At the PBEsol + SOC level, cubic La3SnO (space group Pm-3m) shows a phonon cutoff energy of 48 meV. According to r²SCAN, cubic TiW7 (space group Im-3m) has a phonon cutoff energy of 40 meV.